Calculated properties

Li3Ce2ZrSe6 (C2/m); r2SCAN; calculated direct band gap: 0.13 eV
KMo<sub>3</sub>O<sub>14</sub>P<sub>2</sub> (P2<sub>1</sub>/m, #11); r2SCAN+U; C<sub>44</sub>: 16.5 GPa; C<sub>55</sub>: 27.9 GPa; C<sub>66</sub>: 8.6 GPa; C<sub>15</sub>: -10.5 GPa; C<sub>25</sub>: -4.6 GPa; C<sub>35</sub>: -30.8 GPa
InAgF<sub>6</sub> (R-3, #148); r2SCAN; C<sub>15</sub>: 0.5 GPa
Rh<sub>4</sub>Sc<sub>3</sub>Ge (P4/mmm, #123); r2SCAN; optical absorption per unit volume of a small spherical particle in water between 400 and 700 nm: 15 μm²/μm³; optical absorption per unit volume of a small spherical particle in water between 700 and 1350 nm: 5.6 μm²/μm³
Sr<sub>2</sub>Sn(001)/Ca<sub>2</sub>PI(10-11) stack; r2SCAN+rVV10; work of separation per unit area: 0.76 J m-2; shortest film–substrate distance: 3.05 Å; interface dipole potential step ΔV: 0.04 eV
Al5C3N (P63/mmc), (10-10) surface, ending in Al3C2 over Al4C2N2, from the bulk band edges; r2SCAN; valence band maximum below the vacuum level: 4.80 eV
GaAlZnSe<sub>2</sub>STe (P1, #1); PBEsol; static ε<sub>r</sub>: 10.4
kesterite SnBeCu<sub>2</sub>Se<sub>4</sub>, at 300 K; r2SCAN; lattice thermal conductivity along the a axis within a single 100 nm grain: 3.0 W/m·K; single-grain lattice thermal conductivity κ<sub>l</sub> (b axis, 100 nm grain): 3.0 W/m·K; c-axis lattice thermal conductivity of a single 100 nm grain: 2.6 W/m·K
KSO<sub>3</sub>Cl (potassium chlorosulfate) (P-3m1, #164); HSE06; calculated bandgap energy: 6.00 eV
Al(100)/BaAu<sub>2</sub>P<sub>4</sub>(111) stack, fit 3; r2SCAN+rVV10 (remark: this method failed a lab check: work of separation); work of separation per unit area: 1.79 J m-2
Cu2OsCl6 (R-3); r2SCAN+rVV10; distance between the nearest copper and chlorine atoms: 2.22 Å; distance between the nearest osmium and chlorine atoms: 2.34 Å
Ta2Fe3Ir (P63/mmc); r2SCAN; Fermi-level DOS including spin-orbit effects: 0.83 per eV per atom; SOC-corrected cohesive energy: 6.12 eV/atom
SnCa<sub>2</sub>S<sub>4</sub> (Cmmm, #65), at 300 K; r2SCAN+rVV10; frequency below which phonons contribute 50% of κ<sub>L</sub>: 62 cm-1; frequency below which phonons contribute 90% of κ<sub>L</sub>: 174 cm-1
Sr2ZnS2F2 (P-4m2); LDA; average volume per atom: 17.8 Å^3/atom
Zn<sub>3</sub>MgSe<sub>3</sub>Te (P3m1, #156); WC; lowest zone-centre optic mode frequency (negative when imaginary): 37.13 cm-1
Ga<sub>3</sub>Co<sub>2</sub> (P-3m1, #164); r2SCAN; average volume per atom: 13.5 Å^3/atom
hexagonal tantalum diboride; r2SCAN+rVV10; formation energy from the elements: -0.68 eV/atom [observed: formation enthalpy -209.3 kJ/mol (hexagonal)]
CuAsO<sub>2</sub> (P-1, #2), sheet, 1 layer; r2SCAN+D3(BJ); cleaving energy: 0.41 J m-2
CdAg<sub>2</sub>GeS<sub>4</sub> (Pmn2<sub>1</sub>, #31); r2SCAN; largest linear electro-optic coefficient: 4.29 pm/V; maximum electro-optic figure of merit n³r: 71.0 pm/V; largest n³r divided by the dielectric constant along the field: 7.49 pm/V
Zn<sub>4</sub>CuSr<sub>2</sub>Si<sub>3</sub> (P-4m2, #115); r2SCAN; (ρλ)_max (worst transport axis): 41.1 ×10⁻¹⁶ Ω m²
NiNbGe (I4/mmm, #139); r2SCAN; optical dielectric constant (real part, 633 nm): 6.1; ε<sub>2</sub> at 633 nm: 25
La2Mg3Zn2 (C2/m); r2SCAN; d<sub>NN</sub>(Zn–Zn): 2.46 Å; distance between the nearest magnesium and zinc atoms: 2.71 Å; distance between the nearest lanthanum and zinc atoms: 3.01 Å
TiHf<sub>3</sub>C<sub>2</sub>Se<sub>2</sub> (P3m1, #156); r2SCAN; ⟨V<sub>Bader</sub>⟩(Hf): 12.5 Å³; ⟨V<sub>Bader</sub>⟩(Ti): 9.5 Å³; ⟨V<sub>Bader</sub>⟩(C): 14.6 Å³; ⟨V<sub>Bader</sub>⟩(Se): 23.0 Å³
SnSrN<sub>2</sub> (R-3m, #166); HSE06; calculated bandgap energy: 2.16 eV